Simulation summary

r2SCAN with HSE06 band edges gives a v_N center in ZnGa₂GeN₄ (I4̄2m) an emission FWHM at room temperature for hole capture in charge state 0 of 0.47 eV.

r2SCAN+rVV10 predicts that AgRuBrCl6 (P1) has a formation enthalpy of -0.57 eV atom⁻¹.

r2SCAN+rVV10 predicts that Eu11Zn6Sb12 (C2/m) has an orbital-resolved DOS at EF for Eu 5d (eV⁻¹ per Eu atom) of 0.10, an orbital-resolved DOS at EF for Eu 4f (eV⁻¹ per Eu atom) of 0.25, an orbital-resolved DOS at EF for Zn 3d (eV⁻¹ per Zn atom) of 0.002, an orbital-resolved DOS at EF for Sb 5s (eV⁻¹ per Sb atom) of 0.004 and an orbital-resolved DOS at EF for Sb 5p (eV⁻¹ per Sb atom) of 0.064.

DFT (PBEsol) gives NaCdBr₃ (R3̄) a formation enthalpy of -1.25 eV atom⁻¹.

DFT (r2SCAN) predicts that BaRh₄Si₄ (I4/m) has a formation enthalpy of -0.86 eV atom⁻¹.

hybrid DFT (HSE06) predicts that Na₂Ca₂NpO₆ (C2/m) has a calculated energy gap of 4.20 eV.

r2SCAN+U predicts that PrMnGeO5 (P-1) (at 600 K) has a single-grain lattice thermal conductivity κl (a axis, 100 nm grain) of 2.0 W m-1 K-1, a lattice thermal conductivity κL of an individual 100 nm crystallite along the b axis of 2.3 W m-1 K-1 and a lattice thermal conductivity κL of an individual 100 nm crystallite along the c axis of 2.5 W m-1 K-1.

r2SCAN+rVV10 gives NaMgPuCl₆ (P3̄1c) a magnitude of the Pu spin magnetic moment with spin-orbit coupling of 4.55 Bohr magnetons and a total spin magnetic moment with spin-orbit coupling of 4.86 μB per formula unit.

hybrid DFT (HSE06) predicts that In on Hf's site next to Si on Hf's site in monoclinic HfO2 (P21/c) (remark: some electrons of In_Hf–Si_Hf(-2) may be the host's own) has an ε(-/2-) − Ev of 4.90 eV and an Ec − ε(-/2-) of 0.79 eV.

DFT (r2SCAN) predicts that Li₂O (Fm3̄m) has a F_vib(50 K) of 83 meV atom⁻¹, a F_vib(100 K) of 83 meV atom⁻¹, a F_vib(200 K) of 79 meV atom⁻¹, a F_vib(298 K) of 70 meV atom⁻¹, a F_vib(600 K) of 9 meV atom⁻¹ and a F_vib(1000 K) of -125 meV atom⁻¹.

rev-vdW-DF2 predicts that RbTlCuAuI4 (C2) has a calculated min. direct gap of 2.100 eV.

PET-MAD-S 1.6 (machine-learned potential) gives ordered Ta₁.₇₅Nb₀.₂₅C (Pm) a formation enthalpy of -0.70 eV atom⁻¹.